With B3LYP, we obtain for InSb2S4Cl in C2/m a conventional cell volume of 919.0 Å³ and a number of atoms in the cell of 32. With r²SCAN, we obtain for Sr2In7 in P-3m1 a unit cell volume of 255.2 Å³, a number of atoms in the cell of 9 and a volume per atom of 28.36 Å³. Calculations on TbInO3 in P63cm with vdW-DF2 yield a cell volume of 457.8 Å³, a number of formula units Z of 6 and a volume per atom of 15.26 Å³. With GGA-PBEsol, we obtain for Hf4NbN5 in I4/mmm a unit cell volume of 224.0 Å³ and a number of formula units Z of 2. Calculations on Tl3VF8 in Cmcm with PBE+U yield a volume of the conventional unit cell (48 atoms) of 1036 Å³. Calculations on LuCuO2 in P63/mmc with r²SCAN yield a cell volume V of 115.8 Å³ and a number of formula units Z of 2. Calculations on Mg2CdZnTe2Se2 in Pmm2 with HSE06 yield a unit cell volume of 234.6 Å³ and a number of formula units Z of 1. Calculations on CaCd3O4 in Cmmm with r²SCAN yield a unit-cell volume (16 atoms) of 210.7 Å³. Calculations on K2Rb2TeSe in Imma with GGA-PBEsol yield a conventional cell volume of 1030 Å³ and a number of atoms in the cell of 24. Calculations on SiC in Ama2 with GGA-PBE yield a unit cell volume of 181.6 Å³ and a number of atoms in the cell of 16. With LDA, we obtain for LaYO3 in P-3m1 a conventional cell volume (Z = 2) of 142.2 Å³. Calculations on Ba3Au in Immm with r²SCAN yield a unit-cell volume (8 atoms) of 438.6 Å³. With r2SCAN+D3(BJ)-ATM, we obtain for FrAgCu2Se2 in C2/m a volume of the conventional unit cell of 375.0 Å³, a number of formula units Z of 2 and a volume per atom of 31.25 Å³. Calculations on MgZnSi2O6 in R3 with revPBE+D3 yield a cell volume (hexagonal axes, 30 atoms) of 270.9 Å³. With r2SCAN+rVV10, we obtain for CSe2 in P-3m1 a unit cell volume (3 atoms) of 50.36 Å³. With r²SCAN, we obtain for Ti14SiO30 in P-42m a unit cell volume (Z = 1) of 562.0 Å³ and a volume per atom of 12.49 Å³. With r2SCAN+D3(BJ), we obtain for W2Mo3S2Se8 in Cm a cell volume V of 600.6 Å³ and a number of formula units Z of 2. With r2SCAN+rVV10, we obtain for YAsO3 in R-3 a unit cell volume (hexagonal axes) of 501.9 Å³ and a number of atoms in the cell of 30. Calculations on RbK3Tl2I6 in C2 with GGA-PBEsol yield a unit cell volume (24 atoms) of 1035 Å³. Calculations on W2Co3Pt4 in C2/m with r²SCAN (remark: doubtful) yield a unit cell volume of 249.0 Å³ and a number of atoms in the cell of 18. Calculations on Sc3NCl3 in I4132 with r²SCAN yield a unit-cell volume of 968.8 Å³ and a number of formula units Z of 8. With HSE06, we obtain for Cs2PdSb2 in Cmcm a volume of the unit cell (20 atoms) of 808.3 Å³. Calculations on Y8Ge5Bi in I-4 with r²SCAN yield a unit cell volume of 715.1 Å³, a number of atoms in the cell of 28 and a volume per atom of 25.54 Å³. Calculations on L12 YPt3 in Pm-3m with B3LYP yield a volume of the conventional unit cell (Z = 1) of 72.16 Å³. Calculations on In2BP3 in I-4m2 with GGA-PBEsol yield a unit cell volume (Z = 2) of 240.6 Å³ and a volume per atom of 20.05 Å³. Calculations on AcOF in F-43m with r2SCAN+rVV10 yield a conventional cell volume (Z = 4) of 208.8 Å³. Calculations on Al5BiP4 in Pca21 with r2SCAN+rVV10 yield a volume of the conventional unit cell (80 atoms) of 1762 Å³. Calculations on Ta5W3 in P4/mmm with EAM (force field) yield a cell volume V (Z = 1) of 136.6 Å³. Calculations on Cd5Se4Te in R3m with r²SCAN yield a volume of the conventional unit cell (hexagonal axes) of 902.0 Å³, a number of formula units Z of 3 and a volume per atom of 30.07 Å³. With r²SCAN, we obtain for TbPaMoO6 in P42nm a cell volume V (18 atoms) of 251.6 Å³. With PET-OMat-S (machine-learned potential), we obtain for Zr2AgCu in P4mm a cell volume V (4 atoms) of 75.67 Å³. Calculations on ScOF in Pmmn with rev-vdW-DF2 yield a volume of the unit cell (6 atoms) of 70.93 Å³ and a volume per atom of 11.82 Å³.